Simulation summary

tetragonal AlCrGa (space group P4_2/mmc); r2SCAN; avg. Bader vol. (Cr): 14.6 Å3; avg. Bader vol. (Ga): 22.0 Å3; avg. Bader vol. (Al): 14.9 Å3
Mg4Au (space group I4/m); r2SCAN; avg. Bader vol. (Mg): 13.4 Å3; avg. Bader vol. (Au): 47.7 Å3